DFT results

Calculations on MoIr5Al4 (P4/mmm) with r²SCAN yield a mean density of states in a window of roughly ±0.2 eV centred on EF of 0.262 states/eV per atom.
Calculations on the 155Gd Mössbauer spectrum of GdRu2B2 (Fddd) with r²SCAN yield a δ(Gd) relative to the SmPd3 source of 0.43 mm/s, a Gd quadrupole coupling constant of -3.96 mm/s, a zz component of the Gd electric-field-gradient tensor in its principal axis system of -9.00 ×10²¹ V/m² and an asymmetry parameter of the electric field gradient at Gd of 0.53.
With r²SCAN, we obtain for tetragonal Zr2Ir2In (P4/mbm, No. 127) an E_form of -0.81 eV/atom.
Calculations on triclinic Ni8Rh6Pt (P-1, No. 2) with r²SCAN yield a nickel 3d occupation number per atom of 8.7, a Ni 3d-band center vs. EF (occupied states) of -2.24 eV, a rhodium 4d occupation number per atom of 8.3, a Rh 4d-band center vs. EF (occupied states) of -2.99 eV, a platinum 5d occupation number per atom of 8.9 and a Pt 5d-band center vs. EF (occupied states) of -3.95 eV.
With r²SCAN, we obtain for iron pyrite (FeS2) a mean Bader charge on iron atoms of 0.80 e and a mean Bader charge on sulfur atoms of -0.40 e.
With r2SCAN+U, we obtain for triclinic SrFe(SeO4)2 (P-1, No. 2) an E_form of -1.48 eV/atom.
Calculations on tetragonal Ta3Ir4Al2Sb3 (P4/mmm, No. 123) with r2SCAN+rVV10 yield a highest magnetic moment on any atom of 0.50 Bohr magnetons, a magnetization of 0.00 T, a magnitude of the spin polarisation of the Fermi-level density of states of 0.00 % and a min(E_non-FM) − EFM of -17 meV per magnetic atom.
With r2SCAN+SOC, we obtain for CB electrons in trigonal Ba3Ag2Zn2P4 (P-3m1, No. 164) (remark: The undoped crystal's own electrons and holes change the coefficient by 10 μV/K or more up to 10²⁰ per cm³ at 300 K, up to 10²⁰ at 600 K and up to 10²⁰ at 900 K, and the second set's often at heavier doping and lower temperature too. Those values, of which some even have their sign reversed, hang on the overlap, and on giving electrons and holes the same relaxation time. r2SCAN can close a real gap) a maximum PF/τ at 900 K of 41 ×10¹⁰ W/(m K² s).